First-principles data

Sc3AgAl2 in P4/mmm; r²SCAN; energy above hull: 10 meV/atom; cohesive energy: 4.09 eV/atom; states at Fermi level: 0.67 per eV per atom; unenhanced Sommerfeld coefficient: 9.48 mJ/(mol K²); density: 4.20 g/cm³